AM05 gives orthorhombic Ag2ZnGeS2Se2 (Fmm2) a cell volume per atom of 22.8 Å³/atom. DFT (r2SCAN) predicts that ZrNbCo (Fmmm) has an imaginary part of the dielectric constant due to interband transitions at 3 eV of 21 and an imaginary part of the dielectric constant due to interband transitions at 5 eV of 11. DFT (r2SCAN) gives monoclinic Sb4SSe5 (C2/m) an E_form of -0.21 eV/atom. DFT (LDA) predicts that CaO2 (Cmcm) (remark: doubtful: it includes the strain energy of another functional's geometry) has an energy difference ΔE with respect to the Immm phase of 67.35 meV atom⁻¹.